DFT results

## rhombohedral CoFe3Si4 (R3)
r²SCAN results
elastic stiffness constant C11: 386 GPa
elastic stiffness constant C12: 158 GPa
elastic stiffness constant C13: 128 GPa
elastic stiffness constant C33: 415 GPa
elastic stiffness constant C44: 126 GPa
elastic stiffness constant C14: -29.0 GPa

## rhombohedral FeNiO3 (R3)
r2SCAN+U results
elastic stiffness constant C15: 3.2 GPa

## monoclinic Ir4Si5 (P2_1/m)
r²SCAN results
elastic stiffness constant C11: 349 GPa
elastic stiffness constant C12: 164 GPa
elastic stiffness constant C13: 123 GPa
elastic stiffness constant C22: 341 GPa
elastic stiffness constant C23: 132 GPa
elastic stiffness constant C33: 440 GPa

## cubic Be13Pa (Fm-3c)
r²SCAN results
elastic stiffness constant C11: 313 GPa
elastic stiffness constant C12: 33.3 GPa
elastic stiffness constant C44: 132 GPa